Computed values

compound	symmetry	method	result
CNNb2	P3m1, #156	PBE	volume of the unit cell 54.86 Å³; number of formula units Z 1; volume per atom 13.72 Å³
GeIn2O6Zn	R3, #146	PBEsol	cell volume V (hexagonal axes, 30 atoms) 334.9 Å³
NaCuMn2O6	Cmcm	r²SCAN+rVV10	unit cell volume 469.2 Å³; number of atoms in the cell 40
Co2IrSi5Ti	P3m1, #156	PBEsol	unit cell volume 125.4 Å³; number of formula units Z 1; volume per atom 13.94 Å³
Cl6MgNaSm	P-31c, #163	r²SCAN+rVV10	unit-cell volume 460.6 Å³; number of formula units Z 2; volume per atom 25.59 Å³
GaO3Ta	C2/m, #12	r2SCAN	unit cell volume (Z = 8) 684.8 Å³
BaN2Ta	R-3m, #166	HISS	unit cell volume (hexagonal axes, Z = 3) 170.3 Å³
3C-SiC	F-43m	PET-MAD-S 1.6 (machine-learned potential)	cell volume V (Z = 4) 82.78 Å³
In2Pd8Te	P4/mmm, #123	r2SCAN	volume of the unit cell (11 atoms) 186.0 Å³
AlSe3Si	P-31m, #162	r²SCAN+rVV10	conventional cell volume (Z = 2) 228.0 Å³
Au2CsIn2	I4/mmm, #139	r2SCAN	cell volume 283.5 Å³; number of atoms in the cell 10
AlBeInSe4	I-4, #82	r2SCAN	unit cell volume (14 atoms) 339.7 Å³; volume per atom 24.26 Å³
O6Si2Ti	C222, #21	LDA	conventional cell volume (Z = 2) 275.3 Å³
Cu2Se4SnTl2	Fmm2, #42	SevenNet-0 (machine-learned potential)	unit cell volume 925.8 Å³; number of formula units Z 4
BiSbSe3	Cc, #9	PBE	unit cell volume (Z = 4) 610.0 Å³; volume per atom 30.50 Å³
AgPd6Pt	Fm-3m, #225	SevenNet-l3i5 (machine-learned potential)	cell volume (32 atoms) 502.6 Å³
As2KLiMg2	P4/nmm, #129	r²SCAN+rVV10	cell volume V 276.0 Å³; number of formula units Z 2
SiTe2	Pa-3	OFR2	unit cell volume 306.4 Å³; number of formula units Z 4; volume per atom 25.53 Å³
BaGeLi2S2Se2	C2, #5	r2SCAN	conventional cell volume (16 atoms) 388.2 Å³
Cs2LuIO6	Fm-3m	r²SCAN+rVV10	volume of the conventional unit cell 594.0 Å³; number of formula units Z 4; volume per atom 14.85 Å³
CaI2	Pnnm, #58	PBEsol	volume of the conventional unit cell (Z = 2) 239.3 Å³; volume per atom 39.89 Å³
NTaTi	P4/nmm, #129	PET-OMat-S (machine-learned potential)	unit-cell volume (Z = 2) 77.33 Å³; volume per atom 12.89 Å³
BaPd	Cmcm, #63	LDA	cell volume 224.7 Å³; number of atoms in the cell 8
Ag2K3RbSb2	Pm, #6	r²SCAN+rVV10	volume of the conventional unit cell 273.8 Å³; number of formula units Z 1
zinc-blende GeSi	-	GFN1-xTB (tight binding)	volume of the conventional unit cell 185.2 Å³; number of formula units Z 4
Au4Ca5Ga	P4/mmm, #123	SevenNet-0 (machine-learned potential)	unit-cell volume 245.3 Å³; number of formula units Z 1
Zr2Mn3Si	Ama2	PBE	volume of the conventional unit cell (24 atoms) 350.2 Å³
AuMn2Zn	P4/mmm, #123	PET-OMat-S (machine-learned potential)	unit cell volume 61.31 Å³; number of formula units Z 1
CuFe2Ni3	P4/mmm, #123	EAM (force field)	unit-cell volume 68.15 Å³; number of atoms in the cell 6
SbScY	P4/nmm, #129	MACE-MPA-0 (machine-learned potential)	unit cell volume 155.2 Å³; number of formula units Z 2; volume per atom 25.86 Å³
ZnGa2Te4	R-3m	r²SCAN+D3(BJ)	unit cell volume (hexagonal axes) 624.7 Å³; number of atoms in the cell 21
FeP2PdZr4	Pm, #6	PBEsol	volume of the unit cell 135.6 Å³; number of formula units Z 1